formula	symmetry	method	PBEsol-calculated μ_0M_s [T]
BaCr2ReO6	P6322	DFT-PBEsol	0.00